First-principles data

| Crystal | Symmetry | Method | Result |
|---|---|---|---|
| Ba-Pt-Ag-Au compound Ba8PtAg2Au | No. 10 | DFT-r2SCAN | bulk resistivity times mean free path along the axis where the product is largest 55.3 ×10⁻¹⁶ Ω m² |
| Sc-Rh-Au compound Sc2RhAu | No. 123 | DFT-r2SCAN | bulk resistivity times mean free path along the axis where the product is largest 10.1 ×10⁻¹⁶ Ω m² |
| CaGdO2 | R-3m | DFT-r2SCAN | bulk resistivity times mean free path along the axis where the product is largest 39.1 ×10⁻¹⁶ Ω m² |
| strontium nickel rhodium arsenide (SrNiRhAs2) | No. 129 | DFT-r2SCAN | bulk resistivity times mean free path along the axis where the product is largest 34.6 ×10⁻¹⁶ Ω m² |
| HfZr3Sn2C2 | P3m1 | DFT-r2SCAN | bulk resistivity times mean free path along the axis where the product is largest 29.4 ×10⁻¹⁶ Ω m² |
| Y2MgNi2 | Cmmm | DFT-r2SCAN | bulk resistivity times mean free path along the axis where the product is largest 17.9 ×10⁻¹⁶ Ω m² |
| HfNbAg | P4/nmm | DFT-r2SCAN | bulk resistivity times mean free path along the axis where the product is largest 18.4 ×10⁻¹⁶ Ω m² |
| Ti2GaAl5 | Pbam | DFT-r2SCAN | bulk resistivity times mean free path along the axis where the product is largest 12.1 ×10⁻¹⁶ Ω m² |
| La-Rh-Zn compound LaRh3Zn2 | No. 191 | DFT-r2SCAN | bulk resistivity times mean free path along the axis where the product is largest 20.0 ×10⁻¹⁶ Ω m² |
| Sc-V-Pd compound Sc2VPd9 | No. 123 | DFT-r2SCAN | bulk resistivity times mean free path along the axis where the product is largest 46.9 ×10⁻¹⁶ Ω m² |
| Sc-Cr-Pd compound ScCrPd6 | No. 123 | DFT-r2SCAN | bulk resistivity times mean free path along the axis where the product is largest 17.4 ×10⁻¹⁶ Ω m² |
| Ca-Pt-In-Ga compound Ca2Pt2InGa3 | No. 8 | DFT-r2SCAN | bulk resistivity times mean free path along the axis where the product is largest 19.3 ×10⁻¹⁶ Ω m² |
| Mn-Pd-Pt compound MnPd2Pt9 | No. 123 | DFT-r2SCAN | bulk resistivity times mean free path along the axis where the product is largest 8.49 ×10⁻¹⁶ Ω m²; transport spin polarisation 20 % |
| Ba-Sr-Ca compound BaSr2Ca9 | No. 123 | DFT-r2SCAN | bulk resistivity times mean free path along the axis where the product is largest 34.7 ×10⁻¹⁶ Ω m²; transport spin polarisation 9 % |
| Sr-Ag-Au-In compound SrAg2AuIn | No. 44 | DFT-r2SCAN | bulk resistivity times mean free path along the axis where the product is largest 20.5 ×10⁻¹⁶ Ω m² |
| Ba-Cu-Zn compound BaCuZn2 | No. 160 | DFT-r2SCAN | bulk resistivity times mean free path along the axis where the product is largest 32.1 ×10⁻¹⁶ Ω m² |
| Ba-La-Ru-In compound BaLaRuIn2 | No. 123 | DFT-r2SCAN | bulk resistivity times mean free path along the axis where the product is largest 22.3 ×10⁻¹⁶ Ω m² |
| Pt2RhSn | P4/mmm | DFT-r2SCAN | bulk resistivity times mean free path along the axis where the product is largest 16.3 ×10⁻¹⁶ Ω m² |
| Y-Pt-Cu compound YPt6Cu6 | No. 71 | DFT-r2SCAN | bulk resistivity times mean free path along the axis where the product is largest 21.7 ×10⁻¹⁶ Ω m² |
| Cr-Ni-Rh compound Cr2Ni5Rh2 | No. 2 | DFT-r2SCAN | bulk resistivity times mean free path along the axis where the product is largest 15.7 ×10⁻¹⁶ Ω m²; transport spin polarisation 7 % |
| Mg-Zn-Bi compound Mg2ZnBi2 | No. 72 | r2SCAN+rVV10 | bulk resistivity times mean free path along the axis where the product is largest 77.3 ×10⁻¹⁶ Ω m² |
| Pt-Ga-Al compound Pt5Ga2Al | No. 55 | DFT-r2SCAN | bulk resistivity times mean free path along the axis where the product is largest 25.0 ×10⁻¹⁶ Ω m² |
| Y2Sc2C3 | C2/m | DFT-r2SCAN | bulk resistivity times mean free path along the axis where the product is largest 243 ×10⁻¹⁶ Ω m² |
| Zr-Co-Ni compound Zr2Co2Ni | No. 15 | DFT-r2SCAN | bulk resistivity times mean free path along the axis where the product is largest 30.2 ×10⁻¹⁶ Ω m² |